DFT results

BaInTaO₅ [C2/c, #15]; r2SCAN with spin–orbit coupling; spin-splitting energy ΔE (VB): 0.00 meV; spin-splitting parameter α of the valence band: 0.00 eV Å; conduction-electron spin splitting: 0.00 meV; spin-splitting parameter α of the conduction band: 0.00 eV Å
YAuTe₂ [Ima2, #46]; r2SCAN with spin–orbit coupling; spin-splitting energy ΔE (VB): 81 meV; conduction-electron spin splitting: 130 meV; spin-splitting parameter α of the conduction band: 3.1 eV Å
LiAsF₆·H₂O [Imma, #74]; r2SCAN with spin–orbit coupling; spin-splitting energy ΔE (VB): 0.00 meV; spin-splitting parameter α of the valence band: 0.00 eV Å; conduction-electron spin splitting: 0.00 meV; spin-splitting parameter α of the conduction band: 0.00 eV Å
Ba(NO₃)Cl [Pnma, #62]; r2SCAN with spin–orbit coupling; spin-splitting energy ΔE (VB): 0.00 meV; spin-splitting parameter α of the valence band: 0.00 eV Å; conduction-electron spin splitting: 0.00 meV; spin-splitting parameter α of the conduction band: 0.00 eV Å
C8H8N2Na2O14U [P-1]; r2SCAN with spin–orbit coupling; spin-splitting energy ΔE (VB): 0.00 meV; spin-splitting parameter α of the valence band: 0.00 eV Å; conduction-electron spin splitting: 0.00 meV; spin-splitting parameter α of the conduction band: 0.00 eV Å
SrNi4P6 [C2/c]; r2SCAN with spin–orbit coupling; spin-splitting energy ΔE (VB): 0.00 meV; spin-splitting parameter α of the valence band: 0.00 eV Å; conduction-electron spin splitting: 0.00 meV; spin-splitting parameter α of the conduction band: 0.00 eV Å
Rb₆BrCl₂F₃ [C2/m, #12]; r2SCAN with spin–orbit coupling; spin-splitting energy ΔE (VB): 0.00 meV; spin-splitting parameter α of the valence band: 0.00 eV Å; conduction-electron spin splitting: 0.00 meV; spin-splitting parameter α of the conduction band: 0.00 eV Å
C₆H₁₁BrO₂ [P2₁/c, #14]; r2SCAN with spin–orbit coupling; spin-splitting energy ΔE (VB): 0.00 meV; spin-splitting parameter α of the valence band: 0.00 eV Å; conduction-electron spin splitting: 0.00 meV; spin-splitting parameter α of the conduction band: 0.00 eV Å
ScAs₃O₉ [Cc, #9]; r2SCAN with spin–orbit coupling; spin-splitting energy ΔE (VB): 0.00 meV; conduction-electron spin splitting: 0.00 meV
C₇H₁₀N₂O₆ [P2₁, #4]; r2SCAN with spin–orbit coupling; spin-splitting energy ΔE (VB): 0.00 meV; conduction-electron spin splitting: 0.00 meV
Bi₂O₂(SO₄) [C2/c, #15]; r2SCAN with spin–orbit coupling; spin-splitting energy ΔE (VB): 0.00 meV; spin-splitting parameter α of the valence band: 0.00 eV Å; conduction-electron spin splitting: 0.00 meV; spin-splitting parameter α of the conduction band: 0.00 eV Å
Au₄AtCl₃ [Cmm2, #35]; r2SCAN with spin–orbit coupling; spin-splitting energy ΔE (VB): 27 meV; spin-splitting parameter α of the valence band: 0.50 eV Å; conduction-electron spin splitting: 25 meV; spin-splitting parameter α of the conduction band: 0.33 eV Å
TiV(PO₄)₃ [R3c, #161]; r2SCAN with spin–orbit coupling; spin-splitting energy ΔE (VB): 0.00 meV; conduction-electron spin splitting: 0.00 meV
FeP₄ [C2/c, #15]; r2SCAN with spin–orbit coupling; spin-splitting energy ΔE (VB): 0.00 meV; spin-splitting parameter α of the valence band: 0.00 eV Å; conduction-electron spin splitting: 0.00 meV; spin-splitting parameter α of the conduction band: 0.00 eV Å
LaBiCu₂O₂S₂ [P4mm, #99]; r2SCAN with spin–orbit coupling; spin-splitting energy ΔE (VB): 0.00 meV; conduction-electron spin splitting: 0.00 meV; spin-splitting parameter α of the conduction band: 0.08 eV Å
RbAsS₃ [P2₁, #4]; r2SCAN with spin–orbit coupling; spin-splitting energy ΔE (VB): 36 meV; conduction-electron spin splitting: 32 meV
tetragonal Rb2TeBr6 [I4/m]; r2SCAN with spin–orbit coupling; spin-splitting energy ΔE (VB): 0.00 meV; spin-splitting parameter α of the valence band: 0.00 eV Å; conduction-electron spin splitting: 0.00 meV; spin-splitting parameter α of the conduction band: 0.00 eV Å
C₁₆H₁₄N₄OS [P1̄, #2]; r2SCAN with spin–orbit coupling; spin-splitting energy ΔE (VB): 0.00 meV; spin-splitting parameter α of the valence band: 0.00 eV Å; conduction-electron spin splitting: 0.00 meV; spin-splitting parameter α of the conduction band: 0.00 eV Å
C9H12N2O2S [P21]; r2SCAN with spin–orbit coupling; spin-splitting energy ΔE (VB): 0.00 meV; conduction-electron spin splitting: 0.00 meV
LiAgCaCl₄ [Imma, #74]; r2SCAN with spin–orbit coupling; spin-splitting energy ΔE (VB): 0.00 meV; spin-splitting parameter α of the valence band: 0.00 eV Å; conduction-electron spin splitting: 0.00 meV; spin-splitting parameter α of the conduction band: 0.00 eV Å
KCuPdS5 [P21/m]; r2SCAN with spin–orbit coupling; spin-splitting energy ΔE (VB): 0.00 meV; spin-splitting parameter α of the valence band: 0.00 eV Å; conduction-electron spin splitting: 0.00 meV; spin-splitting parameter α of the conduction band: 0.00 eV Å
Cs₂NaSe₂ [C2/m, #12]; r2SCAN with spin–orbit coupling; spin-splitting energy ΔE (VB): 0.00 meV; spin-splitting parameter α of the valence band: 0.00 eV Å; conduction-electron spin splitting: 0.00 meV; spin-splitting parameter α of the conduction band: 0.00 eV Å
CsScF₄ [Pmmn, #59]; r2SCAN with spin–orbit coupling; spin-splitting energy ΔE (VB): 0.00 meV; spin-splitting parameter α of the valence band: 0.00 eV Å; conduction-electron spin splitting: 0.00 meV; spin-splitting parameter α of the conduction band: 0.00 eV Å
vacancy-ordered double perovskite Rb2HfCl6 [Fm-3m]; r2SCAN with spin–orbit coupling; spin-splitting energy ΔE (VB): 0.00 meV; spin-splitting parameter α of the valence band: 0.00 eV Å; ΔSO (conduction band): 0.28 eV; conduction-electron spin splitting: 0.00 meV; spin-splitting parameter α of the conduction band: 0.00 eV Å
RbAl(SeO₄)₂ [P3̄m1, #164]; r2SCAN with spin–orbit coupling; spin-splitting energy ΔE (VB): 0.00 meV; spin-splitting parameter α of the valence band: 0.00 eV Å; conduction-electron spin splitting: 0.00 meV; spin-splitting parameter α of the conduction band: 0.00 eV Å
BaCo4Sb2O12 [I4/m]; r2SCAN with spin–orbit coupling; spin-splitting energy ΔE (VB): 0.00 meV; spin-splitting parameter α of the valence band: 0.00 eV Å; conduction-electron spin splitting: 0.00 meV; spin-splitting parameter α of the conduction band: 0.00 eV Å
NaVO₂(IO₃)₂·H₂O [P2₁, #4]; r2SCAN with spin–orbit coupling; spin-splitting energy ΔE (VB): 4 meV; conduction-electron spin splitting: 0.00 meV
C₁₈H₁₀O₄ [P1̄, #2]; r2SCAN with spin–orbit coupling; spin-splitting energy ΔE (VB): 0.00 meV; spin-splitting parameter α of the valence band: 0.00 eV Å; conduction-electron spin splitting: 0.00 meV; spin-splitting parameter α of the conduction band: 0.00 eV Å
Sr₂SiSe₄ [P2₁/m, #11]; r2SCAN with spin–orbit coupling; spin-splitting energy ΔE (VB): 0.00 meV; spin-splitting parameter α of the valence band: 0.00 eV Å; conduction-electron spin splitting: 0.00 meV; spin-splitting parameter α of the conduction band: 0.00 eV Å
LiSGaF (LiSrGaF6) [P-31c]; r2SCAN with spin–orbit coupling; spin-splitting energy ΔE (VB): 0.00 meV; spin-splitting parameter α of the valence band: 0.00 eV Å; conduction-electron spin splitting: 0.00 meV; spin-splitting parameter α of the conduction band: 0.00 eV Å
GaAsO4 [C2221]; r2SCAN with spin–orbit coupling; spin-splitting energy ΔE (VB): 0.00 meV; conduction-electron spin splitting: 0.00 meV
Rb₂MgZr₂Se₆ [C2/m, #12]; r2SCAN with spin–orbit coupling; spin-splitting energy ΔE (VB): 0.00 meV; spin-splitting parameter α of the valence band: 0.00 eV Å; conduction-electron spin splitting: 0.00 meV; spin-splitting parameter α of the conduction band: 0.00 eV Å